Calculated properties

With r2SCAN+U, we obtain for tetragonal La$_{2}$Cu$_{2}$MgO$_{6}$ (I4/mmm, no. 139) a unit cell volume of 268.0 Å³, a number of formula units Z of 2 and a volume per atom of 12.18 Å³.
Calculations on orthorhombic SrThOs$_{2}$Ir$_{2}$B$_{4}$ (F222, no. 22) with DFT (r2SCAN) yield a unit cell volume (40 atoms) of 609.2 Å³.